## Co1 H1 (P63/mmc)
r²SCAN results
magnetic moment: 1.51 μB/formula unit

## Mg2Ge3O6(OH)4 (P1)
r²SCAN results
magnetic moment: 0.00 μB/formula unit

## Cs2Pt2In (Ibam)
r2SCAN+rVV10 results
magnetic moment: 0.00 μB/formula unit

## Cd3 Lu1 (Cmcm)
r²SCAN results
magnetic moment: 0.00 μB/formula unit